Computed values

## lapieite (CuNiSbS3), antisite nickel on the antimony sublattice (Ni_{Sb})
hybrid DFT (HSE06) results
remark: further charges may be stable
(-/0) defect level above the top of the valence band: 0.23 eV
(-/0) defect level below the bottom of the conduction band: 1.19 eV

## CaAgBi (No. 186), carbon incorporated on the bismuth sublattice (C_{Bi})
hybrid DFT (HSE06) results
(-/0) defect level above the top of the valence band: 0.00 eV
(-/0) defect level below the bottom of the conduction band: 0.13 eV

## rock-salt CaSe (Fm-3m), La on Ca's site
hybrid DFT (HSE06) results
(0/+) defect level above the top of the valence band: 2.92 eV
(0/+) defect level below the bottom of the conduction band: 0.05 eV

## Pr2(HPO3)3·H2O (No. 14), missing hydrogen atom (v_{H}), atomic position 4e: 0.14, 0.75, 0.33
hybrid DFT (HSE06) results
remark: 4f levels left out
(0/+) defect level above the top of the valence band: 2.83 eV
(0/+) defect level below the bottom of the conduction band: 4.60 eV
(-/0) defect level above the top of the valence band: 3.90 eV
(-/0) defect level below the bottom of the conduction band: 3.53 eV

## Ag2CdSiS4 (Pmn21), P on Si's site
r2SCAN with HSE06 band edges results
remark: further charges may be stable
(-/+) defect level above the top of the valence band: 1.77 eV
(-/+) defect level below the bottom of the conduction band: 0.43 eV

## CuPt-ordered Ga2AsP, antisite phosphorus on the gallium sublattice (P_{Ga}), 3a (0, 0, 0)
DD-RSH-CAM results
(+/2+) defect level above the top of the valence band: 1.03 eV
(+/2+) defect level below the bottom of the conduction band: 0.89 eV
(0/+) defect level above the top of the valence band: 1.08 eV
(0/+) defect level below the bottom of the conduction band: 0.84 eV
(-/0) defect level above the top of the valence band: 1.88 eV
(-/0) defect level below the bottom of the conduction band: 0.04 eV

## AlN, palladium interstitial defect (Pd_{i})
r2SCAN with HSE06 band edges results
(3+/4+) defect level above the top of the valence band: 0.11 eV
(3+/4+) defect level below the bottom of the conduction band: 5.49 eV
(2+/3+) defect level above the top of the valence band: 0.50 eV
(2+/3+) defect level below the bottom of the conduction band: 5.10 eV
(+/2+) defect level above the top of the valence band: 1.52 eV
(+/2+) defect level below the bottom of the conduction band: 4.08 eV

## La3SbS6 (No. 36), missing sulfur atom (v_{S}), 8b site (0.16, 0.24, 0.78)
r2SCAN+rVV10 with HSE06 band edges results
remark: further charges may be stable
(0/2+) defect level above the top of the valence band: 0.81 eV
(0/2+) defect level below the bottom of the conduction band: 1.17 eV

## O-Al-Si glass (25 at.% Al and 12.5 at.% Si, balance O), indium incorporated on the aluminum site (In_{Al}), mean across sites
DFT (r2SCAN) results
remark: the same calculation in HSE06 failed its lab check; a learned potential made the glass
(0/+) defect level above the top of the valence band: -0.08 eV
(-/0) defect level above the top of the valence band: 3.71 eV
(2-/-) defect level above the top of the valence band: 3.31 eV
(2-/0) defect level above the top of the valence band: 3.51 eV

## V2O3(SeO4)2 (No. 15), silicon incorporated on the vanadium sublattice (Si_{V})
r2SCAN with HSE06 band edges results
(2+/3+) defect level above the top of the valence band: 0.48 eV
(2+/3+) defect level below the bottom of the conduction band: 3.25 eV
(-/0) defect level above the top of the valence band: 3.06 eV
(-/0) defect level below the bottom of the conduction band: 0.68 eV

## BaMgO2 (No. 63), antisite barium on the magnesium sublattice (Ba_{Mg})
r2SCAN with HSE06 band edges results
(0/+) defect level above the top of the valence band: 1.24 eV
(0/+) defect level below the bottom of the conduction band: 3.45 eV

## o-HfO2 (No. 29), strontium-lanthanum pair (Sr_{Hf}–La_{Hf})
PBE0 results
remark: the host may rearrange around La_Hf–Sr_Hf(0)
(-/0) defect level above the top of the valence band: 1.32 eV

## SrWO4 (No. 125), chlorine incorporated on the oxygen sublattice (Cl_{O})
hybrid DFT (HSE06) results
(0/+) defect level above the top of the valence band: 3.44 eV
(0/+) defect level below the bottom of the conduction band: 1.90 eV

## GaAl3O6 (No. 148), magnesium incorporated on the gallium sublattice (Mg_{Ga})
DD-RSH-CAM results
remark: further charges may be stable
(-/0) defect level above the top of the valence band: 2.16 eV
(-/0) defect level below the bottom of the conduction band: 6.56 eV

## ZnO, silicon-fluorine pair (Si_{Zn}–F_{O})
hybrid DFT (HSE06) results
remark: F_O–Si_Zn(+1) has rearranged away from the named sites; at or just beyond a band edge in HSE06
(+/3+) defect level above the top of the valence band: 2.63 eV
(+/3+) defect level below the bottom of the conduction band: -0.10 eV

## MgPdPt2O6 (No. 65), antisite palladium on the platinum sublattice (Pd_{Pt})
hybrid DFT (HSE06) results
remark: further charges may be stable
(-/0) defect level above the top of the valence band: 1.28 eV
(-/0) defect level below the bottom of the conduction band: 0.89 eV

## HgCd2Te3 (Cmc21), In on Cd's site
r2SCAN+rVV10 with HSE06 band edges results
(0/+) defect level above the top of the valence band: 1.05 eV
(0/+) defect level below the bottom of the conduction band: 0.01 eV

## Ta3N5 (No. 63), interstitial tantalum (Ta_{i})
r2SCAN with HSE06 band edges results
remark: further charges may be stable
(4+/5+) defect level above the top of the valence band: 1.56 eV
(4+/5+) defect level below the bottom of the conduction band: 0.68 eV
(3+/4+) defect level above the top of the valence band: 1.82 eV
(3+/4+) defect level below the bottom of the conduction band: 0.41 eV
(+/3+) defect level above the top of the valence band: 1.95 eV

## Ba2ScSbO6 (No. 225), potassium incorporated on the barium sublattice (K_{Ba})
r2SCAN with HSE06 band edges results
remark: further charges may be stable
(-/0) defect level above the top of the valence band: 0.53 eV
(-/0) defect level below the bottom of the conduction band: 4.81 eV

## Sr2GaSiP (No. 11), holmium incorporated on the strontium sublattice (Ho_{Sr}), atomic position 2e: 0.23, 0.25, 0.96
hybrid DFT (HSE06) results
remark: further charges may be stable; 4f levels left out
(0/+) defect level above the top of the valence band: 0.43 eV
(0/+) defect level below the bottom of the conduction band: 0.01 eV

## CsBiF6 (No. 148), missing fluorine atom (v_{F})
DD-RSH-CAM results
(0/+) defect level above the top of the valence band: 5.35 eV
(0/+) defect level below the bottom of the conduction band: 3.72 eV
(-/0) defect level above the top of the valence band: 6.77 eV
(-/0) defect level below the bottom of the conduction band: 2.30 eV

## InAs, tellurium incorporated on the arsenic sublattice (Te_{As})
r2SCAN+rVV10 with HSE06 band edges results
(0/+) defect level above the top of the valence band: 0.42 eV
(0/+) defect level below the bottom of the conduction band: 0.00 eV

## MgHg3S4 (No. 215), interstitial mercury (Hg_{i})
r2SCAN+rVV10 with HSE06 band edges results
remark: further charges may be stable
(+/2+) defect level above the top of the valence band: 1.34 eV
(+/2+) defect level below the bottom of the conduction band: 0.02 eV
(0/+) defect level above the top of the valence band: 1.36 eV
(0/+) defect level below the bottom of the conduction band: 0.01 eV

## Sr14Nb6O29 (No. 1), missing strontium atom (v_{Sr}), 1a (0.62, 0.88, 0.24)
r2SCAN with HSE06 band edges results
remark: The perfect crystal gains by a distortion that a defect or a carrier set off in another calculation, so it is probably unstable at 0 K, and these numbers are for the undistorted form
(+/2+) defect level above the top of the valence band: 0.25 eV
(+/2+) defect level below the bottom of the conduction band: 4.56 eV
(0/+) defect level above the top of the valence band: 0.54 eV
(0/+) defect level below the bottom of the conduction band: 4.28 eV
(2-/-) defect level above the top of the valence band: 1.38 eV
(2-/-) defect level below the bottom of the conduction band: 3.43 eV